DFT results

B3LYP predicts that Ba$_{7}$O$_{32}$PbW$_{8}$ [I-4] has a magnetic moment of 0.00 μB/formula unit. HSE06 gives GeMnTa [P-62m] (remark: doubtful: the result may owe much to the strain of another method's geometry) a magnetic moment of 3.21 μB/formula unit. r²SCAN predicts that FNW [P-3] (remark: the magnetic order is undecided) has a magnetic moment of 0.0 μB/formula unit. r2SCAN+U+rVV10 predicts that Br$_{6}$CuRa$_{2}$ [P2$_{1}$/c] has a magnetic moment of 1.00 μB/formula unit.